Computed values

Crystal & Method & Remark & Result \\
\hline
monolayer PtS₂ on a Sb(01-12) electrode & r2SCAN+rVV10 & - & unrelaxed W_sep 0.397 J m-2; interfacial spacing 3.23 Å; contact work function 4.30 eV; vacuum-level shift ΔE_vac upon sheet adsorption 0.622 eV \\
monolayer WS₂ on a TaS₂ electrode & r2SCAN+rVV10 & - & unrelaxed W_sep 0.299 J m-2; interfacial spacing 3.311 Å; contact work function 6.138 eV; vacuum-level shift ΔE_vac upon sheet adsorption -0.330 eV \\
monolayer WSe₂ on a Ru(0001) electrode & r2SCAN+rVV10 & - & unrelaxed W_sep 1.289 J m-2; interfacial spacing 2.451 Å; contact work function 5.078 eV; vacuum-level shift ΔE_vac upon sheet adsorption -0.785 eV \\
monolayer MoSSe (Se side down) on a Pd(111) electrode & r2SCAN+rVV10 & - & unrelaxed W_sep 1.29 J m-2; interfacial spacing 2.40 Å; contact work function 5.28 eV; vacuum-level shift ΔE_vac upon sheet adsorption 0.186 eV \\
monolayer MoSSe (S side down) on a W(110) electrode & r2SCAN+rVV10 & the sheet didn't stay whole & unrelaxed W_sep 2.06 J m-2; interfacial spacing 2.25 Å; contact work function 5.02 eV; vacuum-level shift ΔE_vac upon sheet adsorption -0.626 eV \\
monolayer MoSSe (S side down) on Mg(0001) & r2SCAN+rVV10 & - & unrelaxed W_sep 0.708 J m-2; interfacial spacing 2.611 Å; contact work function 3.815 eV \\
monolayer BiOI on Pd(111) & r2SCAN+rVV10 & - & unrelaxed W_sep 0.888 J m-2; interfacial spacing 2.468 Å; contact work function 5.320 eV; vacuum-level shift ΔE_vac upon sheet adsorption -0.789 eV \\
monolayer SnS on Ta2Se & r2SCAN+rVV10 & - & unrelaxed W_sep 0.348 J m-2; interfacial spacing 3.232 Å; contact work function 3.783 eV; vacuum-level shift ΔE_vac upon sheet adsorption 0.104 eV \\
monolayer MoSe₂ on a Cu(110) electrode & r2SCAN+rVV10 & - & unrelaxed W_sep 0.993 J m-2; interfacial spacing 2.29 Å; contact work function 4.472 eV \\
monolayer ZrNCl on a Pd(100) electrode & r2SCAN+rVV10 & - & unrelaxed W_sep 0.583 J m-2; interfacial spacing 2.56 Å; contact work function 5.18 eV; vacuum-level shift ΔE_vac upon sheet adsorption -0.465 eV \\
monolayer PdSe₂ on an Ag(110) electrode & r2SCAN+rVV10 & the sheet didn't stay whole & unrelaxed W_sep 1.12 J m-2; interfacial spacing 1.98 Å; contact work function 4.14 eV \\
monolayer GaTe on a HfTe₂ electrode & r2SCAN+rVV10 & - & unrelaxed W_sep 0.243 J m-2; interfacial spacing 3.61 Å; contact work function 4.89 eV; vacuum-level shift ΔE_vac upon sheet adsorption -0.108 eV \\
monolayer WS2 on Cd(0001) & r2SCAN+rVV10 & - & unrelaxed W_sep 0.451 J m-2; interfacial spacing 3.223 Å; contact work function 3.825 eV; vacuum-level shift ΔE_vac upon sheet adsorption 0.336 eV \\
monolayer SnS on a 1T-TaS₂ electrode & r2SCAN+rVV10 & - & unrelaxed W_sep 0.388 J m-2; interfacial spacing 2.98 Å; contact work function 5.19 eV \\
monolayer MoTe₂ on a Pd(111) electrode & r2SCAN+rVV10 & - & unrelaxed W_sep 1.59 J m-2; interfacial spacing 2.43 Å; contact work function 5.37 eV; vacuum-level shift ΔE_vac upon sheet adsorption -0.857 eV \\
monolayer WSSe (Se side down) on a Pb(111) electrode & r2SCAN+rVV10 & - & unrelaxed W_sep 0.384 J m-2; interfacial spacing 3.46 Å; contact work function 3.86 eV; vacuum-level shift ΔE_vac upon sheet adsorption 0.906 eV \\
monolayer GaTe on a Ti₃C₂Cl₂ electrode & r2SCAN+rVV10 & - & unrelaxed W_sep 0.216 J m-2; interfacial spacing 3.616 Å; contact work function 4.532 eV; vacuum-level shift ΔE_vac upon sheet adsorption 0.051 eV \\
monolayer PbI₂ on a W(110) electrode & r2SCAN+rVV10 & the sheet didn't stay whole & unrelaxed W_sep 2.36 J m-2; interfacial spacing 2.40 Å; contact work function 4.91 eV; vacuum-level shift ΔE_vac upon sheet adsorption -0.268 eV \\
monolayer Sb2Te3 on Rh(111) & r2SCAN+rVV10 & - & unrelaxed W_sep 2.000 J m-2; interfacial spacing 2.207 Å; contact work function 5.132 eV; vacuum-level shift ΔE_vac upon sheet adsorption -0.642 eV \\
monolayer GeSe on Pt(111) & r2SCAN+rVV10 & the sheet didn't stay whole & unrelaxed W_sep 2.494 J m-2; contact work function 5.853 eV; vacuum-level shift ΔE_vac upon sheet adsorption -1.260 eV \\
monolayer InSe on TaC(100) & r2SCAN+rVV10 & - & unrelaxed W_sep 0.550 J m-2; interfacial spacing 3.066 Å; contact work function 3.598 eV; vacuum-level shift ΔE_vac upon sheet adsorption 0.541 eV \\
monolayer ZrS₂ on a Fe(110) electrode & r2SCAN+rVV10 & - & unrelaxed W_sep 2.060 J m-2; interfacial spacing 1.865 Å; contact work function 4.927 eV; vacuum-level shift ΔE_vac upon sheet adsorption 0.212 eV \\
monolayer arsenene on Ni(110) & r2SCAN+rVV10 & the sheet didn't stay whole & unrelaxed W_sep 4.918 J m-2; interfacial spacing 1.296 Å; contact work function 4.377 eV; vacuum-level shift ΔE_vac upon sheet adsorption 0.527 eV \\
monolayer GeS on an In(001) electrode & r2SCAN+rVV10 & - & unrelaxed W_sep 0.473 J m-2; interfacial spacing 3.00 Å; contact work function 3.99 eV; vacuum-level shift ΔE_vac upon sheet adsorption 0.0160 eV \\